Simulation summary

[r2SCAN] Pd9Si2 in Pnma, No. 62: mean Bader atomic volume of palladium = 15.7 Å³, mean Bader atomic volume of silicon = 9.4 Å³
[r2SCAN+rVV10 with HSE06 band edges] Fm-3m Cu(111)/I4/mmm Ba2PbO4(001) contact (remark: this method failed a lab check: a barrier's change between two metals on one substrate): Schottky barrier to the conduction band = -0.0802 eV, Schottky barrier to the valence band = 2.49 eV
[r2SCAN+D4] Hf2GeTe2 in P63/mmc, No. 194: B0 = 39 GPa
[r2SCAN] OsMn2N(10-11) in P-6m2, No. 187, non-spin-polarized: γ_surf = 3.5 J m⁻²
[r2SCAN+rVV10 with HSE06 band edges] P63/mcm Ta5N6(10-10)/I-42d CuBS2(101) contact (remark: this method failed a lab check: a barrier's change between two metals on one substrate): Schottky barrier to the conduction band = 1.42 eV, Schottky barrier to the valence band = 1.32 eV
[r2SCAN] ZnSc3C in R-3c, No. 167: shortest Sc–C distance = 2.26 angstrom, shortest Sc–Zn distance = 2.83 angstrom
[r2SCAN] CuYOSe in P4/nmm, No. 129: rms displacement of O along one axis at 0 K = 5.3 pm, rms displacement of O along one axis at 300 K = 7.9 pm, rms displacement of Cu along one axis at 0 K = 5.8 pm, rms displacement of Cu along one axis at 300 K = 14.2 pm, rms displacement of Se along one axis at 0 K = 4.3 pm, rms displacement of Se along one axis at 300 K = 9.6 pm
[HSE06] BaCe2Se3 in P-3m1: computed Eg = 0.0 eV
[BLYP] Zn3Ir6Mo2Cr in Cmmm, No. 65: near-Fermi-level density of states (DOS, window half-width ≈ 0.4 eV) = 0.595 states/eV per atom
[r2SCAN+U] WFr2F7 in C2/c, No. 15: mh* along b = 44 m_0
[r2SCAN+rVV10] La8GeSe4S3 in R-3m, No. 166: density of states at the Fermi level = 0.47 per eV per atom
[PBEsol] SnSi4C5 in Imm2, No. 44: harmonic mean of the directional hole effective masses = 0.585 m_0
[r2SCAN] Ir3Rh2Fe4 in C2/m, No. 12: Fe 3d partial density of states at the Fermi level per eV per Fe atom = 0.43, Rh 4d partial density of states at the Fermi level per eV per Rh atom = 0.61, Ir 5d partial density of states at the Fermi level per eV per Ir atom = 0.64
[r2SCAN] Pt4GdLi in F-43m, No. 216: net spin moment = 1.2 Bohr magnetons per atom
[SevenNet-0 (machine-learned potential)] InLu3O6 in R-3, No. 148: mean atomic volume = 14 Å^3/atom
[r2SCAN] Hf5CN4 in R-3m, No. 166, fluorine interstitial defect (F_i): binding energy of a single interstitial F atom = 0.26 eV, excess volume of the cell with one added F atom over the pristine cell = 11.7 Å³, ΔM_tot of the cell on adding one F atom = 0.00 Bohr magnetons
[r2SCAN] Co3Fe2Ti in Cmmm, No. 65: formation energy from the elements = -0.3 eV/atom
[r2SCAN] Ca2ScOsO6 in P21/c, at 600 K: lattice thermal conductivity along the a axis within a single 100 nm grain = 2.7 W/(m·K), single-grain lattice thermal conductivity κl (b axis, 100 nm grain) = 2.8 W/(m·K), κL along c in a single 100 nm grain = 2.8 W/(m·K)
[r2SCAN+rVV10 with HSE06 band edges] ZnSiSb2 in I-42d, interstitial Sb, in the growth that favours it most: formation energy in the +1 charge state with the Fermi level at the valence band maximum = 2.90 eV, formation energy in the 0 charge state with the Fermi level at the valence band maximum = 3.18 eV, formation energy in the -1 charge state with the Fermi level at the valence band maximum = 3.72 eV, formation energy in the -2 charge state with the Fermi level at the valence band maximum = 5.21 eV
[r2SCAN] CrNb2Se4 in C2/m, (40-1) surface, ending in Se over Nb: WF = 5.1 eV
[r2SCAN] GaFeZr in Imma, No. 74: Vzz(Ga) = 6.16 ×10²¹ V/m², EFG asymmetry parameter η at the Ga site = 0.29, magnitude of CQ(Ga) = 25.5 MHz, highest-frequency Ga NQR line = 12.9 MHz
[HSE06] Mn2O(PO4) in Pnma: computed smallest direct gap = 2.54 eV
[r2SCAN] InAuAg6 in P-6m2, No. 187: ωp = 6.77 eV, Fermi velocity vF (rms) = 11.2 ×10⁵ m/s, ρλ = 12.8 ×10⁻¹⁶ Ω m², lowest plasma frequency ωp = 6.27 eV, Drude plasma energy (maximum over directions) = 7.66 eV, ρ0λ along the best axis = 10.1 ×10⁻¹⁶ Ω m²
[r2SCAN+rVV10] RuAg3Cl6 in Pna21, No. 33 (remark: the magnetic order is undecided): net spin moment = 0.1 Bohr magnetons per atom
[r2SCAN+U] Mo5Cr2LuO12 in R3, No. 146: signed distance to the hull of all other phases (positive above) = 35 meV/atom
[r2SCAN] Ir4Mg8B in Fd-3m, No. 227: iridium 5d occupation number per atom = 8.6, occupied Ir 5d band centre relative to EF = -2.42 eV, boron 2p occupation number per atom = 2.6, occupied B 2p band centre relative to EF = -5.30 eV
[PBEsol] hexagonal Cr2N, aluminum replacing chromium (Al_Cr), 1/18 substitution: substitutional energy = 0.2 eV
[PBEsol] GaHf4GeB2 in P-6m2, No. 187: near-Fermi-level density of states (DOS, window half-width ≈ 0.2 eV) = 0.515 states/eV per atom, Voigt–Reuss–Hill shear modulus = 77.58 GPa, Young's modulus (Voigt–Reuss–Hill average) = 192.7 GPa, elastic modulus C11 = 230.3 GPa, elastic modulus C12 = 76.43 GPa, elastic modulus C13 = 80.56 GPa
[vdW-DF3-opt1] Si4GeSn3 in Pmm2, No. 25, (010) in-plane biaxial strain of +1.6%: near-Fermi-level density of states (DOS, window half-width ≈ 0.2 eV) = 0.052 states/eV per atom
[PBEsol] In2Al2CuNiCo2 in Pm, No. 6, m/n superlattice, m = 2, n = 2: near-Fermi-level density of states (DOS, window half-width ≈ 0.4 eV) = 0.500 states/eV per atom, maximum atom-resolved spin moment = 0.299 Bohr magnetons, electron spin polarization in an energy window around EF = 0.89 %
[PBEsol] half-Heusler BiNiEr: elastic modulus C12 = 39.23 GPa, elastic modulus C44 = 38.05 GPa, maximum atom-resolved spin moment = 2.622 Bohr magnetons, Poisson's ratio (Voigt–Reuss–Hill average) = 0.259, longitudinal acoustic velocity (polycrystalline average) = 3.586 km/s, shear sound speed (polycrystalline) = 2.045 km/s
[r2SCAN] Li3TbBi2 in P-3m1: reflectivity (450 nm) = 45 %, reflectivity (550 nm) = 42 %, reflectivity (633 nm) = 46 %, reflectivity (650 nm) = 47 %